DFT results

Formula	Symmetry	Method	Result
tetragonal Au1 Ca8 Pd5	I-4	r2SCAN	volume of the conventional unit cell (28 atoms) 698.9 Å³; volume per atom 24.96 Å³
K2Ge4O7	P-3	r2SCAN	volume of the conventional unit cell 221.3 Å³; number of atoms in the cell 13; volume per atom 17.02 Å³
Ba2Mg6SiGe2	Amm2	PBEsol	volume of the conventional unit cell 560.8 Å³; number of formula units Z 2
LaRuAs2	R-3m	TM	volume of the conventional unit cell (hexagonal axes, Z = 3) 236.7 Å³